{"formula": "cubic BiPtS", "sg": "P213", "xc": "HSE06", "remark": "without LO-TO splitting", "top optical phonon [cm⁻¹]": 261}
{"formula": "rhombohedral Bi2Li2Na2Sr", "sg": "R-3m", "xc": "G₀W₀@r²SCAN (with r²SCAN's spin-orbit coupling added)", "theoretical least direct gap by G0W0 with spin-orbit coupling [eV]": 0.77, "theoretical excess of the least direct gap over the band gap by G0W0 with spin-orbit coupling [eV]": 0.00}
{"formula": "orthorhombic Ge4Pt4Sc3", "sg": "Immm", "xc": "r²SCAN", "wavelength (dip in reflectance) [nm]": 470, "reflectance (dip in reflectance) [%]": 44}
{"formula": "cubic MgAl2O4(100)/cubic SiGe(110), coincidence cell 2", "xc": "r²SCAN+rVV10", "shortest distance across [Å]": 1.67}
{"formula": "hexagonal Ba3InIrO9Ru", "sg": "P63mc", "xc": "HSE06", "theoretical band gap [eV]": 1.4}
{"formula": "cubic potassium closo-dodecaborate (K2B12H12)", "sg": "Fm-3", "xc": "r²SCAN", "r2SCAN gap without the coupling [eV]": 6.12}
{"formula": "tetragonal silver aluminum diselenide (AgAlSe2)", "sg": "P42/m", "case": "negative charge carriers (e⁻)", "xc": "HSE06 with spin–orbit coupling", "Seebeck coefficient at 300 K (doping 1e+18 per cm³) [μV/K]": -439, "Seebeck coefficient at 300 K (doping 1e+19 per cm³) [μV/K]": -244, "Seebeck coefficient at 300 K (doping 1e+20 per cm³) [μV/K]": -79, "Seebeck coefficient at 300 K (doping 1e+21 per cm³) [μV/K]": -52}
{"formula": "cubic BeMg3Se4", "sg": "P-43m", "xc": "r²SCAN", "density [g/cm³]": 3.480, "mean distance to the nearest neighbour [Å]": 2.393, "lattice constant a [Å]": 5.747, "mean distance from Mg to its 4 nearest neighbours [Å]": 2.561, "mean distance from Be to its 4 nearest neighbours [Å]": 2.292}
{"formula": "monoclinic nickel hexathiohypodiphosphate (NiPS3)", "sg": "C2/m", "xc": "rVV10", "energy of formation [eV per atom]": -0.3}
{"formula": "tetragonal Al2AuSc3", "sg": "P4/mmm", "xc": "HSE06", "density of states within about 0.2 eV of the Fermi level [states/eV per atom]": 0.448}
{"formula": "cubic trimagnesium diphosphide (Mg3P2)", "sg": "Ia-3", "case": "(211) surface plane, half a plane of Mg2P2 termination above MgP, from the bulk band edges", "xc": "HSE06", "surface electron affinity [eV]": 3.6}
{"formula": "cubic La4Sb3", "sg": "I-43d", "case": "(100) surface plane, half a plane of La termination above 2 Sb", "xc": "r²SCAN+rVV10", "work function [eV]": 3.1}